compound & symmetry & functional & remark & result \\
\hline
I3 Li1 Ru2 Y2 & P2$_{1}$/m & r2SCAN+rVV10 & - & volume of the unit cell (Z = 2) 459.8 Å³ \\
F6 Hg1 Li1 Na1 & P312 & r2SCAN+SOC & - & unit cell volume 113.2 Å³; number of atoms in the cell 9; volume per atom 12.58 Å³ \\
Mg5Au4Ge & C2/m & r²SCAN & - & unit cell volume 354.2 Å³; number of atoms in the cell 20 \\
wurtzite aluminum arsenide & P6$_{3}$mc & HSE03 & - & unit-cell volume 91.67 Å³; number of atoms in the cell 4 \\
Gd1 In3 & Pm-3m & r²SCAN & - & volume of the unit cell (4 atoms) 99.84 Å³ \\
Pb4Cu3RuO12 & R3 & r²SCAN & - & unit cell volume (hexagonal axes, 60 atoms) 744.0 Å³; volume per atom 12.40 Å³ \\
Co1 S6 Ti1 W2 & P-6m2 & r2SCAN+rVV10 & - & unit cell volume 978.6 Å³; number of atoms in the cell 60; volume per atom 16.31 Å³ \\
Ag5 Mg1 & P-62m & LDA & - & unit cell volume (Z = 1) 97.38 Å³; volume per atom 16.23 Å³ \\
LiZnP & F-43m & revPBE & - & conventional cell volume 195.9 Å³; number of atoms in the cell 12 \\
Cl1 Cs1 I2 Pb1 & P4/mmm & MACE-MPA-0 (machine-learned potential) & - & unit cell volume (Z = 1) 237.9 Å³ \\
Mg4CuZn & I422 & r²SCAN & - & unit-cell volume 222.2 Å³; number of formula units Z 2 \\
Fe4 Si4 U1 & I4/m & SevenNet-0 (machine-learned potential) & not the ground state & conventional cell volume 238.1 Å³; number of formula units Z 2; volume per atom 13.23 Å³ \\